Computed values

DFT-r2SCAN predicts that Ba2Cr2F2OSe2 (I4/mmm, #139) has a formation energy relative to the convex hull of 52 meV/atom, an atomization energy per atom of 4.78 eV/atom, an electronic density of states at the Fermi level N(EF) of 0.08 per eV per atom, a Sommerfeld parameter γ from the bare DOS at EF of 1.71 mJ/(mol K²) and a ρ of 5.63 g/cm³.
DFT-r2SCAN gives Ba5Ga5Bi (P-6m2) a formation energy relative to the convex hull of 16 meV/atom, an atomization energy per atom of 3.10 eV/atom, an electronic density of states at the Fermi level N(EF) of 0.23 per eV per atom, a Sommerfeld parameter γ from the bare DOS at EF of 6.1 mJ/(mol K²), a ρ of 5.98 g/cm³ and a formation energy per atom including spin-orbit coupling of -0.669 eV/atom.
r²SCAN+rVV10 gives GeSeS (Pmm2) a S_vib(50 K) of 13.2 J/(mol K), a S_vib(100 K) of 34.8 J/(mol K), a S_vib(200 K) of 71.4 J/(mol K), a S_vib(298 K) of 97.2 J/(mol K), a S_vib(600 K) of 147.0 J/(mol K) and a S_vib(1000 K) of 184.8 J/(mol K).
r²SCAN, harmonic, at constant volume predicts that B7Ir2Os5 (P-6m2, #187) has a harmonic phonon specific heat Cph at 298 K using the r2SCAN functional of 259 J/(mol K).
PBEsol+DMFT at 600 K with a fixed double counting gives C2ScTa (I4_1/amd, #141) a minimum of the magnetic-ion character at the VBM and at the CBM (DMFT, 0 if gapless or if the gap is set by a wide band) of 0.00 % and an electronic heat capacity coefficient by DMFT of 1.424 mJ/(mol K²).
DFT-r2SCAN predicts that Au2MoTi2 (Cmmm, #65) has a formation energy relative to the convex hull of 71 meV/atom, an atomization energy per atom of 4.69 eV/atom, an electronic density of states at the Fermi level N(EF) of 0.59 per eV per atom, a Sommerfeld parameter γ from the bare DOS at EF of 6.95 mJ/(mol K²), a ρ of 11.29 g/cm³ and a formation energy per atom including spin-orbit coupling of -0.336 eV/atom.
DFT-r2SCAN predicts that GeLa2Rh3 (R-3m, #166) has a formation energy relative to the convex hull of 16 meV/atom, an atomization energy per atom of 5.55 eV/atom, an electronic density of states at the Fermi level N(EF) of 0.47 per eV per atom, a Sommerfeld parameter γ from the bare DOS at EF of 6.60 mJ/(mol K²) and a ρ of 9.61 g/cm³.
DFT-r2SCAN predicts that GaLiPd (P-3m1, #164) has a formation energy relative to the convex hull of 0.0 meV/atom, an atomization energy per atom of 3.46 eV/atom, an electronic density of states at the Fermi level N(EF) of 0.29 per eV per atom, a Sommerfeld parameter γ from the bare DOS at EF of 2.04 mJ/(mol K²) and a ρ of 7.25 g/cm³.
DFT-r2SCAN gives HfP2 (P4/nmm) a formation energy relative to the convex hull of 39 meV/atom, an atomization energy per atom of 5.36 eV/atom, an electronic density of states at the Fermi level N(EF) of 0.33 per eV per atom, a Sommerfeld parameter γ from the bare DOS at EF of 2.37 mJ/(mol K²), a ρ of 8.09 g/cm³ and a formation energy per atom including spin-orbit coupling of -0.976 eV/atom. Experiment gives HfP2 (Pnma) a density of 8.165 g/cm³ (X-ray).
PBEsol+DMFT gives Ni5PdPt4 (P4/mmm, #123) a coefficient of the T-linear term in the electronic heat capacity of 70.71 mJ/(mol K²).
DFT-r2SCAN gives As2CoNiTi4 (Pm, #6) a formation energy relative to the convex hull of 89 meV/atom, an atomization energy per atom of 4.95 eV/atom, an electronic density of states at the Fermi level N(EF) of 0.59 per eV per atom, a Sommerfeld parameter γ from the bare DOS at EF of 11.20 mJ/(mol K²) and a ρ of 6.43 g/cm³.
DFT-r2SCAN gives Ba2In4Pd3Pt (P-4m2, #115) a formation energy relative to the convex hull of 31 meV/atom, an atomization energy per atom of 3.87 eV/atom, an electronic density of states at the Fermi level N(EF) of 0.53 per eV per atom, a Sommerfeld parameter γ from the bare DOS at EF of 12.5 mJ/(mol K²), a ρ of 8.38 g/cm³ and a formation energy per atom including spin-orbit coupling of -0.694 eV/atom.
PBEsol+DMFT gives NiTa3 (Pm-3n, #223) a coefficient of the T-linear term in the electronic heat capacity of 8.236 mJ/(mol K²).
DFT-r2SCAN predicts that amorphous B40Mo37W13N10 (remark: a learned potential made the glass) has a S_vib at T = 300 K of 2.44 k_B per atom and an energy of zero-point motion of 68.4 meV/atom.
DFT-r2SCAN gives ordered LiTa0.75Nb0.25O3 (R3, #146) a CV at 50 K of 10.5 J/(mol K), a CV at 100 K of 34.0 J/(mol K), a CV at 200 K of 73.5 J/(mol K), a CV at 298 K of 94.0 J/(mol K), a CV at 600 K of 115.0 J/(mol K) and a CV at 1000 K of 121.0 J/(mol K).
r²SCAN+rVV10 gives RbAgVTe3 (P21/m) a formation energy relative to the convex hull of 53 meV/atom, an atomization energy per atom of 3.33 eV/atom, an electronic density of states at the Fermi level N(EF) of 0.30 per eV per atom, a Sommerfeld parameter γ from the bare DOS at EF of 4.20 mJ/(mol K²), a ρ of 5.86 g/cm³ and a formation energy per atom including spin-orbit coupling of -0.592 eV/atom.